Crystal  Symmetry  Theory  Result
BaAl2Si2O8  C2/c  HSE06  conventional cell volume 1485 Å³; number of atoms in the cell 104
Ba2N2Cl  C2/c, monoclinic  PET-OMAD-S (machine-learned potential)  conventional cell volume 455.8 Å³; number of formula units Z 4
InSbSe3  Cm, monoclinic  rVV10  conventional cell volume 273.4 Å³; number of formula units Z 2
Ga2AlAsN2  P3m1, trigonal  PET-MAD-S 1.6 (machine-learned potential)  conventional cell volume 85.30 Å³; number of atoms in the cell 6
MoCo3Ni3  P63/m, hexagonal  r2SCAN  conventional cell volume 157.8 Å³; number of formula units Z 2; volume per atom 11.27 Å³
In2AlBAs4  Cm  PBEsol  conventional cell volume 362.6 Å³; number of formula units Z 2
SnN2Te2  C2/m  r2SCAN+rVV10  conventional cell volume (10 atoms) 300.7 Å³
Zr2InAl  Pmmm, orthorhombic  r2SCAN  conventional cell volume (4 atoms) 82.50 Å³
L12 Pt3Pb  -  EAM (force field)  conventional cell volume (Z = 1) 75.13 Å³
Sr2IrGa  Amm2, orthorhombic  r2SCAN  conventional cell volume (Z = 2) 226.7 Å³
cubic InP  F-43m, cubic  CHGNet 0.3.0 (machine-learned potential)  conventional cell volume 211.4 Å³; number of formula units Z 4
GeSnTeSe  Cm, monoclinic  vdW-DF-cx  conventional cell volume (16 atoms) 438.3 Å³
AgSb2  C2/c, monoclinic  r2SCAN  conventional cell volume (12 atoms) 334.4 Å³
Be2ThB2O7  Pmn21, orthorhombic  r2SCAN+rVV10  conventional cell volume (24 atoms) 199.7 Å³; volume per atom 8.320 Å³
Na5AgO4  C2/m, monoclinic  r2SCAN  conventional cell volume 292.0 Å³; number of atoms in the cell 20; volume per atom 14.60 Å³
NbVP  Pnma, orthorhombic  PBE  conventional cell volume (12 atoms) 168.8 Å³